First-principles data

[PW91] rhombohedral KYS2 (R-3m, #166), (0001) plane strained biaxially by -1.5%: ΔE vs. the undeformed cell = 3.972 meV atom⁻¹, mean in-plane normal stress in the tension-positive convention = -1.592 GPa
[Stillinger-Weber (force field)] zinc-blende ZnS, -3% strain applied along the [001] axis: ΔE vs. the undeformed cell = 3.065 meV atom⁻¹, uniaxial normal stress (compression negative) = -1.657 GPa
[rigid-ion Morse (force field)] tetragonal Ca2TiSiO6 (P4/mmm, #123), -2.25% [001] uniaxial strain, lateral dimensions fixed: ΔE vs. the undeformed cell = 5.208 meV atom⁻¹, uniaxial normal stress (compression negative) = -7.332 GPa
[AM05] hexagonal YSeH (P-6m2, #187), +0.8% strain applied along the [11-20] axis: ΔE vs. the undeformed cell = 0.530 meV atom⁻¹, uniaxial normal stress (compression negative) = 1.287 GPa
[DFT (r2SCAN)] rhombohedral B6P (R-3m, #166), (0001) plane strained biaxially by -1.2%: ΔE vs. the undeformed cell = 5.056 meV atom⁻¹, mean in-plane normal stress in the tension-positive convention = -7.010 GPa
[rigid-ion Morse (force field)] rhombohedral ordered Mg0.5Zn0.5O (R-3m, #166), (11-20) plane strained biaxially by -1.5%: ΔE vs. the undeformed cell = 4.870 meV atom⁻¹, mean in-plane normal stress in the tension-positive convention = -5.728 GPa
[SevenNet-0 (machine-learned potential)] NaN3 (R-3m), +1% uniaxial strain along [11-20]: ΔE vs. the undeformed cell = 0.134 meV atom⁻¹, uniaxial normal stress (compression negative) = 0.285 GPa
[MACE-MPA-0 (machine-learned potential)] B1 TiC, (001) plane strained biaxially by +1.2%: ΔE vs. the undeformed cell = 5.862 meV atom⁻¹, mean in-plane normal stress in the tension-positive convention = 7.458 GPa
[DFT (r2SCAN)] hcp Li (P63/mmc), +3% uniaxial strain along [0001] (remark: doubtful: the k-mesh, or the interpolation on it, may be too coarse): ΔE vs. the undeformed cell = 1.625 meV atom⁻¹, uniaxial normal stress (compression negative) = 0.969 GPa
[PBEsol+D3(BJ)] α′-Ag3In (Pm-3m, #221), (001) plane strained biaxially by -1.5% (remark: doubtful: the k-mesh, or the interpolation on it, may be too coarse): ΔE vs. the undeformed cell = 0.323 meV atom⁻¹, mean in-plane normal stress in the tension-positive convention = -0.823 GPa
[WC] rhombohedral BeZnSe2 (R3m, #160), (0001) plane strained biaxially by +0.5%: ΔE vs. the undeformed cell = 0.319 meV atom⁻¹, mean in-plane normal stress in the tension-positive convention = 0.725 GPa
[DFT (r2SCAN)] CdO (Fm-3m), +1.6% uniaxial strain along [111]: ΔE vs. the undeformed cell = 1.484 meV atom⁻¹, uniaxial normal stress (compression negative) = 2.314 GPa
[DFT-PBEsol] rock-salt PbSe (Fm-3m, #225), +3.6% [001] uniaxial strain, lateral dimensions fixed: ΔE vs. the undeformed cell = 13.45 meV atom⁻¹, uniaxial normal stress (compression negative) = 3.933 GPa
[DFT-PBEsol] monoclinic ordered Y3In0.5Al0.5N4 (C2/m, #12), +1.5% strain applied along the [100] axis: ΔE vs. the undeformed cell = 2.792 meV atom⁻¹, uniaxial normal stress (compression negative) = 4.492 GPa
[DFT-PBEsol] diamond (C), +1.6% [001] uniaxial strain, lateral dimensions fixed: ΔE vs. the undeformed cell = 3.560 meV atom⁻¹, uniaxial normal stress (compression negative) = 16.84 GPa
[PET-MAD-S 1.6 (machine-learned potential)] wurtzite AlN (P63mc), -0.75% uniaxial strain along [11-20]: ΔE vs. the undeformed cell = 0.587 meV atom⁻¹, uniaxial normal stress (compression negative) = -2.477 GPa